First-principles data

r²SCAN gives Zr5FePb3 [P63/mcm] a mean Bader basin volume (Zr) of 17.3 Å³, a mean Bader basin volume (Fe) of 19.3 Å³ and a mean Bader basin volume (Pb) of 30.7 Å³.
LDA gives MgIn2 [No. 139] (ε_[110] = +4.5%, uniaxial) a volume of 23 Å³/atom.
r²SCAN gives La3Mg3PdAu2 [No. 189] a shear modulus of 18.9 GPa, a Young's modulus of 51.5 GPa, a Poisson ratio of 0.36, a density of 7.30 g/cm³, a hydrostatic bulk modulus of 61.5 GPa and a universal anisotropy index of 0.81.
r²SCAN predicts that CoPt3O6 [No. 65] (remark: without scattering by spins) has a lattice thermal conductivity along a at 300 K by the Boltzmann equation in r2SCAN of 22.78 W/(m K), a lattice thermal conductivity along b at 300 K by the Boltzmann equation in r2SCAN of 19.39 W/(m K), a lattice thermal conductivity along c at 300 K by the Boltzmann equation in r2SCAN of 33.59 W/(m K), a mean lattice thermal conductivity with one isotope of each element at 300 K by the Boltzmann equation in r2SCAN of 25.47 W/(m K) and a lattice thermal conductivity in its best direction at 300 K by the Boltzmann equation in r2SCAN of 33.59 W/(m K).